DFT results

Formula & Symmetry & Theory & Remark & Result \\
\hline
FeRh$_2$Pt$_6$ & No. 136 & r²SCAN & - & ρλ along the worst axis 9.00 ×10⁻¹⁶ Ω m²; spin polarization of the current 25 % \\
(211)-oriented YMgScS$_4$ surface & No. 74 & r²SCAN & - & surface energy 0.77 J/m2 \\
Mg6NiO8 & Fm-3m & r2SCAN+U & - & vibrational Helmholtz energy A$_{vib}$ at 50 K 78 meV atom⁻¹; vibrational Helmholtz energy A$_{vib}$ at 100 K 77 meV atom⁻¹; vibrational Helmholtz energy A$_{vib}$ at 200 K 73 meV atom⁻¹; vibrational Helmholtz energy A$_{vib}$ at 298 K 63 meV atom⁻¹; vibrational Helmholtz energy A$_{vib}$ at 600 K -2 meV atom⁻¹; vibrational Helmholtz energy A$_{vib}$ at 1000 K -143 meV atom⁻¹ \\
WB/Si(110) & - & r2SCAN with HSE06 band edges & this method failed its lab check & n-type barrier height 0.46 eV; p-type barrier height 0.66 eV \\